Simulation summary

[PBE0] Al3BAs4 (R3m): average volume per atom = 20.5 Å³/atom
[r²SCAN] AlFePt2 (I4/mmm): average volume per atom = 14.1 Å³/atom
[PET-MAD-S 1.6 (machine-learned potential)] In2ZnAg (R-3m): average volume per atom = 20.5 Å³/atom
[HSE] Hf2SiO (P63/mmc): average volume per atom = 14.5 Å³/atom
[r2SCAN0] ordered SrAgP0.5As0.5 (P-6m2), under 4 GPa pressure: average volume per atom = 22.5 Å³/atom
[GGA-PBEsol] B20 CoGe: average volume per atom = 12.0 Å³/atom
[r²SCAN] ordered In0.2Al0.8Sb0.2As0.8 (Imm2), biaxially strained by +0.5% in the (001) plane: average volume per atom = 25.3 Å³/atom
[MACE-MPA-0 (machine-learned potential)] ZrMgO3 (R-3c): average volume per atom = 12.5 Å³/atom
[SG4] ordered Zr0.25Ti0.75V2N (I4mm): average volume per atom = 11.8 Å³/atom
[r²SCAN] Ta2Co3Se8 (Pbam): average volume per atom = 21.6 Å³/atom
[r²SCAN] LiBa4Sb3O12 (Im-3m): average volume per atom = 14.0 Å³/atom
[r²SCAN] Cd3SiO (Imma): average volume per atom = 18.9 Å³/atom